OFR2 predicts that CoCu (space group Amm2) has a D(E) averaged from about 0.2 eV below to about 0.2 eV above E_F of 0.863 states/eV per atom, a spin polarisation in the vicinity of the Fermi level of -63.32 % and a highest spin magnetic moment among all atomic sites of 1.654 Bohr magnetons.
r²SCAN predicts that WC-type zirconium monotelluride has an E_f of -1.0 eV per atom.